First-principles data

Hg8Bi (space group I4/mmm)
functional: r2SCAN meta-GGA
volume of the conventional unit cell: 477.9 Å³
number of formula units Z: 2

TiNb (space group Imma)
functional: SOGGA
volume of the conventional unit cell: 134.8 Å³
number of formula units Z: 4

Ga2VO4 (space group Imma)
functional: r²SCAN+U
volume of the conventional unit cell: 292.3 Å³
number of atoms in the cell: 28

NiRhP6 (space group C2/m)
functional: r2SCAN meta-GGA
volume of the conventional unit cell: 497.6 Å³
number of formula units Z: 4

K2PbIn2O6 (space group C2/m)
functional: r2SCAN meta-GGA
volume of the conventional unit cell (Z = 2): 353.5 Å³

Rb4BeP2 (space group R-3m)
functional: DFT (PBEsol)
volume of the conventional unit cell (hexagonal axes, 21 atoms): 733.2 Å³

Cu3RuO6 (space group R-3)
functional: r2SCAN meta-GGA
volume of the conventional unit cell (hexagonal axes, 60 atoms): 603.6 Å³

Nb3CN2 (space group C2/m)
functional: DFT (PBE)
volume of the conventional unit cell: 266.3 Å³
number of atoms in the cell: 24

Ca3Ni4Si4N3 (space group I4/mmm)
functional: r2SCAN meta-GGA
volume of the conventional unit cell (Z = 2): 386.1 Å³
volume per atom: 13.79 Å³

La5Ir2Hg2 (space group Cmce)
functional: r2SCAN meta-GGA
volume of the conventional unit cell: 1039 Å³
number of formula units Z: 4

Ga5In2As4Sb3 (space group R3m)
functional: DFT (PBEsol)
volume of the conventional unit cell (hexagonal axes, Z = 3): 1124 Å³
volume per atom: 26.77 Å³

ZrLi (space group Pm-3m)
functional: WC
volume of the conventional unit cell: 36.83 Å³
number of formula units Z: 1

LaY(BO3)2 (space group P1)
functional: r2SCAN meta-GGA
volume of the conventional unit cell: 236.4 Å³
number of atoms in the cell: 20
volume per atom: 11.82 Å³

Ag2AuSn (space group P3m1)
functional: r2SCAN meta-GGA
volume of the conventional unit cell (Z = 1): 78.20 Å³

NaCa2Ta3O10 (space group P4/mmm)
functional: r2SCAN meta-GGA
volume of the conventional unit cell: 225.9 Å³
number of atoms in the cell: 16
volume per atom: 14.12 Å³

Na2AgAuTe2 (space group Pmmn)
functional: r2SCAN meta-GGA
volume of the conventional unit cell: 319.4 Å³
number of formula units Z: 2

BiSbS2F2 (space group Pmn21)
functional: SCAN+rVV10
volume of the conventional unit cell (Z = 2): 221.6 Å³
volume per atom: 18.47 Å³

LiSr2CuO4 (space group P4/mmm)
functional: HSE06 hybrid DFT
volume of the conventional unit cell (8 atoms): 104.6 Å³
volume per atom: 13.07 Å³

C6Cl6 (space group P21/c)
functional: r²SCAN+D3(BJ)-ATM
volume of the conventional unit cell: 443.7 Å³
number of atoms in the cell: 24

TbPtP (space group F-43m)
functional: DFT (PBEsol)
volume of the conventional unit cell: 241.8 Å³
number of atoms in the cell: 12

MgZnSn2As4 (space group I-4)
functional: LC-ωPBE
volume of the conventional unit cell: 402.9 Å³
number of atoms in the cell: 16

pyrochlore Y2Hf2O7
functional: MACE-MPA-0 (machine-learned potential)
volume of the conventional unit cell: 1164 Å³
number of atoms in the cell: 88

ideal β-cristobalite SiO2
functional: rigid-ion Morse (force field)
volume of the conventional unit cell: 408.2 Å³
number of atoms in the cell: 24
volume per atom: 17.01 Å³

K2La2SnS6 (space group C2/m)
functional: r²SCAN+rVV10
volume of the conventional unit cell: 644.8 Å³
number of atoms in the cell: 22

CuIn2O4 (space group Fd-3m)
functional: MACE-MPA-0 (machine-learned potential)
volume of the conventional unit cell (Z = 8): 739.1 Å³

Pd4S (space group P-421c)
functional: DFT (PBEsol)
volume of the conventional unit cell: 144.2 Å³
number of atoms in the cell: 10

KNbSe2 (space group P63/mmc)
functional: r²SCAN+rVV10
volume of the conventional unit cell: 180.7 Å³
number of formula units Z: 2
volume per atom: 22.59 Å³

Pt2Se3Te (space group P3m1)
functional: optPBE-vdW
volume of the conventional unit cell: 138.1 Å³
number of formula units Z: 1

La4Pd12Si (space group Im-3m)
functional: r2SCAN meta-GGA
volume of the conventional unit cell: 630.4 Å³
number of formula units Z: 2
volume per atom: 18.54 Å³

CaCdSe2 (space group P4/mmm)
functional: DFT (PBEsol)
volume of the conventional unit cell: 95.86 Å³
number of atoms in the cell: 4
volume per atom: 23.97 Å³

HfTi5Cr2N8 (space group I4/mmm)
functional: r2SCAN meta-GGA
remark: not the ground state
volume of the conventional unit cell: 311.3 Å³
number of formula units Z: 2

Zr3Mn2Pd (space group P4/mmm)
functional: DFT (PBEsol)
volume of the conventional unit cell (Z = 1): 98.12 Å³
volume per atom: 16.35 Å³